DFT results

orthorhombic H12Li4N6Zn (C2221) was studied in DFT (r2SCAN), where its square root of the per-axis mean-square displacement (MSD) of Li at 0 K equals 0.088 Å, its square root of the per-axis mean-square displacement (MSD) of Zn at 0 K equals 0.052 Å, its square root of the per-axis mean-square displacement (MSD) of N at 0 K equals 0.072 Å and its square root of the per-axis mean-square displacement (MSD) of H at 0 K equals 0.156 Å.
orthorhombic CuF6FrGa (Imma) was studied in hybrid DFT (HSE06), where its magnitude of the largest Cu magnetic moment within atomic spheres equals 0.83 Bohr magnetons.
Within DFT (r2SCAN), monoclinic Al2Ca4O11Si2 (C2) (temperature: 300 K) is found to have a κL ∥ a (within one 100 nm grain) of 3.3 W/(m K), a b-axis lattice thermal conductivity of a single 100 nm grain of 2.8 W/(m K) and an intragrain lattice thermal conductivity along c for a grain size of 100 nm of 3.0 W/(m K).
tetragonal Fe2Rh5Zn (I4/mmm) was studied in DFT (r2SCAN), where its C11 equals 281 GPa, its C12 equals 174 GPa, its C13 equals 187 GPa, its C33 equals 301 GPa, its C44 equals 117 GPa and its C66 equals 121 GPa.
Sc2W2Si2C (C2/m) was studied in DFT (r2SCAN), where its Vzz at the Sc nucleus equals 1.59 ×10²¹ V/m², its asymmetry parameter of the electric field gradient at Sc equals 0.27, its abs(CQ) for Sc equals 8.47 MHz, its maximum scandium nuclear quadrupole resonance (NQR) frequency equals 1.80 MHz, its Vzz at the W nucleus equals -31.4 ×10²¹ V/m² and its asymmetry parameter of the electric field gradient at W equals 0.22.
The (130) surface of epsilon-Cu3Sn (Cmcm) (terminated by half a layer of Cu2Sn2, with Cu3Sn, 4 Cu and Cu2Sn2 beneath) was studied in DFT (r2SCAN), where its perpendicular relaxation of the outermost copper atoms away from the slab's central plane equals -0.30 Å and its perpendicular relaxation of the outermost tin atoms away from the slab's central plane equals 0.00 Å.
scheelite-type calcium tungstate (uniaxially strained by +3% along [001], zero transverse strain) was studied in OFR2, where its elastic strain energy equals 3.834 meV atom⁻¹ and its σ_uniaxial (tensile > 0) equals 3.563 GPa.
rhombohedral Bi2NbO6Tl (R3) was studied in DFT (r2SCAN), where its Tl 6s PDOS per atom integrated over occupied states equals 1.9, its centre of gravity of the occupied Tl 6s states with respect to the top of the valence band equals -3.27 eV, its Tl 6p PDOS per atom integrated over occupied states equals 0.6, its centre of gravity of the occupied Tl 6p states with respect to the top of the valence band equals -2.56 eV, its Bi 6s PDOS per atom integrated over occupied states equals 1.7 and its centre of gravity of the occupied Bi 6s states with respect to the top of the valence band equals -7.79 eV.
Within r2SCAN+rVV10, monoclinic Ba3CaTe4 (P2/c) is found to have a CBM effective mass of 0.39 m₀.
Within HSE06 with spin–orbit coupling, electrons in Al7BN8 (Cm) is found to have a Seebeck coefficient α for a doping density of 1e+18/cm³ at 300 K of -399 μV/K, a Seebeck coefficient α for a doping density of 1e+19/cm³ at 300 K of -209 μV/K and a Seebeck coefficient α for a doping density of 1e+20/cm³ at 300 K of -69 μV/K.
orthorhombic CGeLaRu2 (Cmcm) was studied in DFT (r2SCAN) (remark: metallic, and in good metals electrons carry most of the heat), where its bulk modulus divided by modulus of rigidity equals 2.48, its longitudinal wave speed cL equals 5.45 km/s, its speed of sound (transverse waves) equals 2.79 km/s, its vm equals 3.13 km/s, its Debye temp. equals 365 K and its minimum lattice thermal conductivity equals 0.94 W/(m K).
a cubic Li(110)/cubic Ni3Si(110) junction, coincidence cell 3 was studied in r2SCAN+rVV10, where its ideal work of separation (W_sep) equals 2.59 J m⁻², its closest atomic contact across the interface equals 2.45 Å and its Φ(Li) − Φ(Ni3Si) equals -1.16 eV.
Within DD-PBE0, InSiP (R3m) is found to have a calculated Eg (direct) of 1.261 eV.
Within DFT (r2SCAN), trigonal CaV2O6 (calcium metavanadate) (P-31m) (remark: has imaginary modes) is found to have a minimum phonon frequency (negative if imaginary) of -318 cm-1, a maximum phonon frequency of 753 cm-1 and a highest zone-center longitudinal optical phonon frequency of 750 cm-1.
Within PET-OMat-S (machine-learned potential), rhombohedral Ge3S2Se3Sn2 (R3m) (remark: without LO-TO splitting) is found to have a maximum zone-center phonon frequency (no LO-TO splitting) of 256 cm-1.
trigonal In3Zn2 (P-3m1) was studied in DFT (PBEsol), where its atomic volume equals 22 A^3/atom.
Within r2SCAN+rVV10, rhombohedral GePbTe2 (R-3m) is found to have an in-plane (ab) electron effective mass of 0.21 m₀ and a c-axis electron effective mass of 0.059 m₀.
A thulium monovacancy (V_Tm) in rhombohedral CsS2Tm (R-3m) (at the chemical potential limit most favorable to the defect) was studied in r2SCAN+rVV10 with HSE06 band edges (remark: further charges may be stable), where its energy of formation for net charge -3 with the electron chemical potential at the VBM equals 7.66 eV.
Within r2SCAN+rVV10, monoclinic Ba6SSe3Te2 (C2/m) is found to have a C11 of 84.1 GPa, a C12 of 13.6 GPa, a C13 of 15.5 GPa, a C22 of 65.9 GPa, a C23 of 34.9 GPa and a C33 of 63.5 GPa.
Within DFT (r2SCAN), orthorhombic Ba4InIrO8 (Cmmm) is found to have a bulk modulus divided by modulus of rigidity of 2.15, a longitudinal wave speed cL of 4.87 km/s, a speed of sound (transverse waves) of 2.61 km/s, a vm of 2.91 km/s, a Debye temp. of 342 K and a minimum lattice thermal conductivity of 0.87 W/(m K).
Within DFT (r2SCAN), monoclinic Ga11O18Si (Cm) is found to have a formation energy per atom of -2.1 eV per atom.
Within DFT (r2SCAN), hexagonal AsCuZn (P63mc) (+0.8% (11-20) biaxial strain) is found to have an out-of-plane strain normal to (11-20) of -0.658 %.
wurtzite GaAs (P63mc) was studied in DFT (r2SCAN), where its modulus of rigidity (G) equals 47 GPa and its modulus of elasticity equals 116 GPa. In experiments on GaAs (F-43m), the Young's modulus is 117 GPa. In experiments on GaAs (phase not stated), the shear modulus is 46.6 GPa (isotropic average).
Within DFT (r2SCAN), rhombohedral C2CuKO6 (R-3) is found to have an electron density-of-states effective mass of 20 m₀, a conduction band effective density of states Nc at 300 K of 2.3e+21 cm^-3, an energy separation to the next conduction band of the same spin of 0.00 eV, a separation between the spin-up and spin-down conduction band minima of 4.56 eV, a hole effective mass of 3.9 m₀ and a valence band DOS mass of 8.6 m₀.